DFT results

We ran PET-OMat-S (machine-learned potential) on PMCA Ag2ZnSnS4 (P-42m) (ordered, space group P-42m, 67% unlike pairs) and found that its volume is 23.5 Å³/atom.
We ran r²SCAN on YRhB4 (Pbam) and found that its resistivity times mean free path along worst axis is 36.1 ×10⁻¹⁶ Ω m².
We ran PBE0 on Ba2MnTeO6 (Fm-3m) (remark: not the ground state) and found that its magnetic moment is 0.50 μB/atom.
When tetragonal Ti3Ni4 (I4/mmm) is calculated with rMS-RPBEl, the density of states within about 0.2 eV of the Fermi level is 1.028 states/eV per atom.
When langasite-type La3Zn3SbSi2O14 is calculated with r²SCAN, the shear modulus is 41.4 GPa, the Young's modulus is 111 GPa, the Poisson ratio is 0.35, the density is 5.51 g/cm³, the hydrostatic bulk modulus is 118 GPa and the universal anisotropy index is 0.22.
We ran r²SCAN+rVV10 shifted to the HSE06 gap on triclinic C15H10O2 (P-1) and found that its calculated onset above band gap is 0.02 eV, its onset of direct absorption at 10 per μm is 2.79 eV, its direct absorption at 589 nm is 0.00 per μm and its efficiency of an ideal solar cell 0.5 μm thick by direct absorption is 7.6 %.
When tetragonal MgPt2Cu (I4/mmm) is calculated with r²SCAN, the field gradient Vzz (Mg) is -0.88 ×10²¹ V/m², the field gradient's asymmetry (Mg) is 0.00, the quadrupole coupling size (Mg) is 4.25 MHz, the highest NQR line (Mg) is 1.27 MHz, the field gradient Vzz (Cu) is -1.93 ×10²¹ V/m² and the field gradient's asymmetry (Cu) is 0.00.
When rhombohedral Ta6V7 (R-3m) is calculated with r²SCAN, the plasma frequency is 2.62 eV, the rms Fermi velocity is 1.91 ×10⁵ m/s, the resistivity times mean free path is 15.6 ×10⁻¹⁶ Ω m², the lowest plasma frequency is 2.09 eV, the highest plasma frequency is 2.85 eV and the resistivity times mean free path along best axis is 13.8 ×10⁻¹⁶ Ω m².
We ran r²SCAN on La3NiAlS7 (P63) and found that its density is 4.43 g/cm³, its energy above competing phases is -16 meV/atom and its cohesive energy is 5.35 eV/atom.
We ran optB88-vdW on orthorhombic BaSr4Ca (Amm2) and found that its density of states within about 0.2 eV of the Fermi level is 1.229 states/eV per atom.
When RbCaSbI6 (P312) (+1.5% biaxial strain in the (0001) plane, other dimensions held) is calculated with DD-r²SCANH, the calculated band gap is 4.18 eV.
When rhombohedral La2IrAu (R-3m) is calculated with r²SCAN, the mean Bader basin volume (La) is 22.5 Å³, the mean Bader basin volume (Ir) is 32.0 Å³ and the mean Bader basin volume (Au) is 34.9 Å³.
We ran r²SCAN on tetragonal CaRhZnSi2 (I-4m2) and found that its wavelength (dip in reflectance) is 530 nm and its reflectance (dip in reflectance) is 37 %.
When o-Zr3N4 (T/K = 300) is calculated with r²SCAN, the lattice thermal conductivity is 5.0 W/(m K), the isotopically pure lattice thermal conductivity is 5.1 W/(m K), the lattice thermal conductivity in 100 nm grains is 4.0 W/(m K), the lattice thermal diffusivity is 2.0 mm²/s, the isochoric heat capacity is 2.52 MJ/(m³ K) and the heat capacity weighted anharmonic linewidth percent of frequency is 2.3.
When tetragonal AgCu2AsS4 (I-42m) is calculated with HSE06, the calculated band gap is 1.21 eV.
We ran r²SCAN on Tb3Al (Pm-3m) and found that its permittivity at 633 nm (ε1) is -13 and its permittivity at 633 nm (ε2) is 21.